DFT results

Na$_{3}$Cu$_{2}$P$_{3}$O$_{12}$ [C2/c] by DFT-r2SCAN -> crystallographic density D$_{x}$ 3.47 g/cc, formation energy ΔE$_{cp}$ relative to the most competing phases 74 meV/atom, cohesive energy E$_{c}$ 4.68 eV per atom
Pa3Ni3Sb4 [I-43d], no spin by r2SCAN+rVV10 -> crystallographic density D$_{x}$ 11.03 g/cc, cohesive energy E$_{c}$ 5.35 eV per atom, electronic DOS g(E$_{F}$) 1.40 per eV per atom
ZrNi2P2 [I4/mmm] by DFT-PBE -> crystallographic density D$_{x}$ 6.82 g/cc, formation energy ΔE$_{cp}$ relative to the most competing phases 94 meV/atom, cohesive energy E$_{c}$ 5.40 eV per atom, electronic DOS g(E$_{F}$) 0.45 per eV per atom
LaLiC$_{4}$ [C2] by DFT-r2SCAN -> crystallographic density D$_{x}$ 3.19 g/cc, cohesive energy E$_{c}$ 5.86 eV per atom
MgTaFe4 [F-43m] by DFT-r2SCAN -> crystallographic density D$_{x}$ 8.91 g/cc, cohesive energy E$_{c}$ 4.70 eV per atom, electronic DOS g(E$_{F}$) 0.389 per eV per atom
BiNbO4 [Cmc21] by r2SCAN+rVV10 -> crystallographic density D$_{x}$ 7.44 g/cc, formation energy ΔE$_{cp}$ relative to the most competing phases 23 meV/atom, cohesive energy E$_{c}$ 5.78 eV per atom [measured: BiNbO4 (phase not stated): density = 7.297 g/cm³ (from XRD lattice parameters)]
CdBeS$_{4}$C$_{4}$N$_{4}$ [P2$_{1}$] by DFT-r2SCAN -> crystallographic density D$_{x}$ 1.65 g/cc, cohesive energy E$_{c}$ 4.78 eV per atom
Cs2ZrTe3 [Cmcm] by DFT-PBE -> crystallographic density D$_{x}$ 3.59 g/cc, formation energy ΔE$_{cp}$ relative to the most competing phases 87 meV/atom, cohesive energy E$_{c}$ 3.47 eV per atom